| Compound | Space group | Case | Functional | Result |
|---|---|---|---|---|
| Ba2 Cl1 P7 | No. 11 | free holes | r2SCAN + spin-orbit coupling | maximum PF/τ at 300 K 13 ×10¹⁰ W/(m K² s); maximum PF/τ at 600 K 29 ×10¹⁰ W/(m K² s); maximum PF/τ at 900 K 36 ×10¹⁰ W/(m K² s) |
| caesium lithium sulphate | No. 62 | negative charge carriers (e⁻) | HSE06 + spin-orbit coupling | maximum PF/τ at 300 K 3.0 ×10¹⁰ W/(m K² s); maximum PF/τ at 600 K 8.1 ×10¹⁰ W/(m K² s); maximum PF/τ at 900 K 15 ×10¹⁰ W/(m K² s) |
| Be1 Cd5 S3 Se3 | No. 156 | - | r2SCAN | volumetric mass density 4.945 g/cm3; average nearest-neighbor distance 2.482 angstrom; a-axis length 4.122 angstrom; c 20.63 angstrom; average nearest-neighbor distance at the 4-coordinate Be site 2.382 angstrom |
| Ba2 Sn1 | No. 194 | (11-24) slab | r2SCAN | surface energy per unit area 0.48 J m⁻² |
| In2 Mg1 S1 Se3 | No. 1 | - | LDA | computed bandgap energy 1.25 eV |
| Ir1 Mg2 Rh1 Sn4 | No. 38 | - | r2SCAN | electron occupation of the 5p subshell per tin atom 2.9; Sn 5p-band center vs. E_F (occupied states) -3.72 eV |
| Cs1 Pb1 Pu1 S3 | No. 11 | - | r2SCAN+rVV10 | magnetic moment 0.83 μB per atom |
| Na2Sb(SO4)F3 | Cmce | - | r2SCAN | second-order elastic constant C44 25.1 GPa; second-order elastic constant C55 8.3 GPa; second-order elastic constant C66 16.9 GPa |
| Au10 Cu2 La1 | No. 69 | - | r2SCAN | La quadrupolar coupling constant C_Q (absolute value) 1.76 MHz; highest-frequency La NQR line 0.343 MHz; zz component of the Cu electric-field-gradient tensor in its principal axis system 3.19 ×10²¹ V/m²; EFG asymmetry (Cu) 0.34 |
| Nd2SiO4Se | Pbcm | - | r2SCAN shifted to the HSE06 gap | long-wavelength index of refraction 2.18; high-frequency relative permittivity 4.75; index of refraction at 589 nm 2.26; static electronic birefringence 0.040; birefringence at a wavelength of 589 nm 0.028; Abbe's number 19 |
| B1 Fe3 Ga1 | No. 12 | - | r2SCAN | second-order elastic constant C44 59.5 GPa; second-order elastic constant C55 66.9 GPa; second-order elastic constant C66 122 GPa; second-order elastic constant C15 -18.8 GPa; second-order elastic constant C25 7.1 GPa; second-order elastic constant C35 -3.1 GPa |
| ordered In0.25Al0.75P | No. 215 | indium-on-aluminum antisite defect (In_Al), at the allowed chemical potentials that minimize its formation energy | r2SCAN with HSE06 band edges | energy of defect formation with the Fermi level at the gap centre 0.03 eV |